- Ca2TiMnO6 (P4/mmm): PBEsol (remark: not the ground state) unit cell volume (Z = 1) 107.9 Å³